Formula & Space group & Case & Functional & Result \\
\hline
tetragonal AgAlCd$_{2}$Te$_{4}$ & I$\bar{4}$2m & chromium-on-aluminum substitution & r2SCAN+rVV10 with HSE06 band edges & number of unpaired spins in charge state +1 2; number of unpaired spins in charge state 0 3; number of unpaired spins in charge state -1 4 \\
trigonal Mg$_{2}$N$_{2}$Sr & P$\bar{3}$m1 & strontium antisite on the magnesium site & r2SCAN with HSE06 band edges & number of unpaired spins in charge state +1 1; number of unpaired spins in charge state 0 0.00 \\